[r2SCAN+rVV10] rhombohedral lithium gold chloride (LiAuCl2) in R-3m: conventional cell volume (hexagonal axes, 12 atoms) = 246.8 Å³, volume per atom = 20.57 Å³
[DFT (r2SCAN)] tetragonal gallium scandium indium nitride (Ga2ScInN4) in P4mm: volume of the conventional unit cell = 87.17 Å³, number of formula units Z = 1
[DFT (PBE)] VNbC2 in R-3m: unit-cell volume (hexagonal axes, Z = 3) = 121.9 Å³
[DFT (PBEsol)] zinc-blende hafnium nitride: cell volume = 115.3 Å³, number of atoms in the cell = 8
[DFT (PBEsol)] hexagonal yttrium germanide (YGe2) in P6/mmm: cell volume V (3 atoms) = 62.83 Å³
[WC] tetragonal CdBeZnHgTe4 in I-4: cell volume = 469.0 Å³, number of formula units Z = 2
[CHGNet 0.3.0 (machine-learned potential)] tetragonal vanadium manganese nitride (VMnN) in I41md: volume of the conventional unit cell (12 atoms) = 124.1 Å³
[hybrid DFT (HSE06)] CuAlSTe in Pmm2: unit cell volume (4 atoms) = 90.69 Å³
[DFT (LDA)] triclinic potassium tin selenide (KSnSe3) in P-1: volume of the conventional unit cell (Z = 2) = 293.9 Å³
[hybrid DFT (HSE06)] monoclinic gallium aluminum phosphide (Ga2Al3P5) in Cm: unit cell volume = 408.2 Å³, number of formula units Z = 2, volume per atom = 20.41 Å³
[GFN1-xTB (tight binding)] tetragonal B7N5As2 in I-4m2: cell volume V = 220.8 Å³, number of formula units Z = 2
[rev-vdW-DF2] trigonal AlBNP in P3m1: cell volume V = 52.46 Å³, number of atoms in the cell = 4
[DFT (r2SCAN)] tetragonal CaCuSn3 intermetallic in I4mm: unit cell volume (Z = 2) = 250.7 Å³
[PET-OMat-S (machine-learned potential)] CsRbK4I6 in C2/m: conventional cell volume (24 atoms) = 1192 Å³
[GFN1-xTB (tight binding)] Ti4NbCN4 in R3m: volume of the conventional unit cell (hexagonal axes, 30 atoms) = 261.5 Å³
[DFT (PBEsol)] orthorhombic VCu intermetallic in Pmma: unit-cell volume (Z = 2) = 48.23 Å³